First-principles data

formula	symmetry	functional	result
ThBaK₂O₄	P2/m, no. 10	r²SCAN	electric field gradient (EFG) Vzz at barium nuclei 22.3 ×10²¹ V/m²; asymmetry parameter η of the Ba EFG tensor 0.80; magnitude of the Ba quadrupole coupling constant 127 MHz; highest nuclear quadrupole resonance frequency of barium 70.0 MHz; electric field gradient (EFG) Vzz at thorium nuclei 51.7 ×10²¹ V/m²; asymmetry parameter η of the Th EFG tensor 0.24
LaSc3Al8	R3m	r²SCAN	electric field gradient (EFG) Vzz at lanthanum nuclei -4.18 ×10²¹ V/m²; asymmetry parameter η of the La EFG tensor 0.00; magnitude of the La quadrupole coupling constant 20.8 MHz; highest nuclear quadrupole resonance frequency of lanthanum 4.47 MHz
ZnRhNiHf	I-4m2, no. 119	r²SCAN	electric field gradient (EFG) Vzz at hafnium nuclei -1.99 ×10²¹ V/m²; asymmetry parameter η of the Hf EFG tensor 0.00; magnitude of the Hf quadrupole coupling constant 162 MHz; highest nuclear quadrupole resonance frequency of hafnium 34.7 MHz; electric field gradient (EFG) Vzz at nickel nuclei 0.12 ×10²¹ V/m²; asymmetry parameter η of the Ni EFG tensor 0.00
PbBiO₅P	P-1, no. 2	r²SCAN	electric field gradient (EFG) Vzz at phosphorus nuclei -0.71 ×10²¹ V/m²; asymmetry parameter η of the P EFG tensor 0.59
AlTiPt₂	I4/mmm, no. 139	r²SCAN	electric field gradient (EFG) Vzz at titanium nuclei -1.66 ×10²¹ V/m²; asymmetry parameter η of the Ti EFG tensor 0.00; magnitude of the Ti quadrupole coupling constant 9.91 MHz; highest nuclear quadrupole resonance frequency of titanium 2.12 MHz; electric field gradient (EFG) Vzz at aluminum nuclei -1.17 ×10²¹ V/m²; asymmetry parameter η of the Al EFG tensor 0.00
Ag₃Ge₅P₆	I-43m, no. 217	r²SCAN	electric field gradient (EFG) Vzz at silver nuclei 10.1 ×10²¹ V/m²; asymmetry parameter η of the Ag EFG tensor 0.32; electric field gradient (EFG) Vzz at phosphorus nuclei -4.81 ×10²¹ V/m²; asymmetry parameter η of the P EFG tensor 0.62
TaFe₂Si	Cmcm, no. 63	r²SCAN	electric field gradient (EFG) Vzz at iron nuclei -3.20 ×10²¹ V/m²; asymmetry parameter η of the Fe EFG tensor 0.70; electric field gradient (EFG) Vzz at tantalum nuclei -10.2 ×10²¹ V/m²; asymmetry parameter η of the Ta EFG tensor 0.41; magnitude of the Ta quadrupole coupling constant 780 MHz; highest nuclear quadrupole resonance frequency of tantalum 164 MHz
Ni₄BaAs₃	P4/mmm, no. 123	r²SCAN	electric field gradient (EFG) Vzz at barium nuclei -8.21 ×10²¹ V/m²; asymmetry parameter η of the Ba EFG tensor 0.00; magnitude of the Ba quadrupole coupling constant 46.9 MHz; highest nuclear quadrupole resonance frequency of barium 23.4 MHz; electric field gradient (EFG) Vzz at nickel nuclei -1.30 ×10²¹ V/m²; asymmetry parameter η of the Ni EFG tensor 0.27
Y₃Si₂O₆Cl₅	C2/m, no. 12	r²SCAN	electric field gradient (EFG) Vzz at silicon nuclei 3.75 ×10²¹ V/m²; asymmetry parameter η of the Si EFG tensor 0.62
Zn₅Au₂La	Immm, no. 71	r²SCAN	electric field gradient (EFG) Vzz at lanthanum nuclei 11.8 ×10²¹ V/m²; asymmetry parameter η of the La EFG tensor 0.67; magnitude of the La quadrupole coupling constant 58.9 MHz; highest nuclear quadrupole resonance frequency of lanthanum 12.0 MHz
NiRhCu	P21/m	r²SCAN	electric field gradient (EFG) Vzz at copper nuclei -0.95 ×10²¹ V/m²; asymmetry parameter η of the Cu EFG tensor 0.00; magnitude of the Cu quadrupole coupling constant 5.03 MHz; highest nuclear quadrupole resonance frequency of copper 2.51 MHz
Ir₆MnCr	P-6m2, no. 187	r²SCAN	electric field gradient (EFG) Vzz at chromium nuclei -0.52 ×10²¹ V/m²; asymmetry parameter η of the Cr EFG tensor 0.25; magnitude of the Cr quadrupole coupling constant 1.87 MHz; highest nuclear quadrupole resonance frequency of chromium 0.944 MHz; electric field gradient (EFG) Vzz at manganese nuclei 1.06 ×10²¹ V/m²